GaAuSc (space group P-62m) / DFT (r2SCAN) / unit cell volume: 163.8 Å³ / number of atoms in the cell: 9
NbK2F4 (space group I4/mmm) / PET-MAD-S 1.6 (machine-learned potential) / unit cell volume: 242.6 Å³ / number of formula units Z: 2
BeMgTe2 (space group I-42d) / hybrid DFT (HSE06) / unit cell volume (Z = 4): 440.5 Å³ / volume per atom: 27.53 Å³
VMg2O4 (space group Cm) / DFT (r2SCAN) / unit cell volume: 437.6 Å³ / number of formula units Z: 6
CdSrAsI (space group R-3m) / DFT (LDA) / unit cell volume (hexagonal axes): 729.6 Å³ / number of atoms in the cell: 24
alpha-Zr (space group P63/mmc) / DFT-PBEsol / unit cell volume: 44.95 Å³ / number of atoms in the cell: 2
La4PSe2S (space group I4/mmm) / hybrid DFT (HSE06) / unit cell volume: 435.1 Å³ / number of atoms in the cell: 16 / volume per atom: 27.20 Å³
Mn11As2O16 (space group C2/m) / r2SCAN+U / unit cell volume: 684.4 Å³ / number of atoms in the cell: 58
SrB6 (space group Pm-3m) / HSEsol / unit cell volume (Z = 1): 72.31 Å³ / volume per atom: 10.33 Å³
KLi2LuSb2 (space group P-3m1) / hybrid DFT (HSE06) / unit cell volume (Z = 1): 161.1 Å³
scheelite-type strontium molybdate (space group I41/a) / hybrid DFT (HSE06) / unit cell volume: 354.0 Å³ / number of formula units Z: 4
VCrNi12In2 (space group I4/mmm) / DFT (r2SCAN) / unit cell volume: 375.9 Å³ / number of atoms in the cell: 32